Crystal & Space group & Method & Result \\
\hline
Ag8Se2S & Cm & DFT-r2SCAN & mean atomic volume 19.6 Å³ per atom \\
SrPtAl3 & Fmm2 & DFT-r2SCAN & compression modulus 81 GPa \\
PuAg$_{2}$Cl$_{6}$ & P4$_{2}$/mnm & r2SCAN+U & distance to the convex hull 3 meV atom⁻¹; D$_{calc}$ 4.61 g/cm3 \\
Na5CuO2Te & P4/mmm & DFT-r2SCAN & theoretical dE_g^dir/d ln V 0.31 eV; bulk modulus (K) 35.6 GPa \\
Ca4MgTeS4 & Immm & DFT-PBEsol & mean atomic volume 23.1 Å³ per atom \\
AlFeY$_{2}$C & P4/mmm & DFT-r2SCAN & net spin moment 0.00 Bohr magnetons per atom \\
Ti$_{3}$NaRb$_{2}$F$_{12}$ & P2$_{1}$/m & r2SCAN+U & spontaneous magnetization 0.083 T \\
RhNi$_{2}$W & I$\bar{4}$m2 & DFT-r2SCAN & ε$_{1}$ at 633 nm 11; ε$_{2}$ at 633 nm 36 \\